Simulation summary

Formula & Space group & Functional & Result \\
\hline
FeGe$_{10}$Mg$_{10}$Mn$_{9}$O$_{40}$ & R$\bar{3}$m, no. 166 & r²SCAN+U & G-modulus 87 GPa; Young's modulus 224 GPa \\
Pb$_{3}$S$_{4}$Zn & P4/mmm, no. 123 & HSE06 & formation energy per atom -0.51 eV atom⁻¹ \\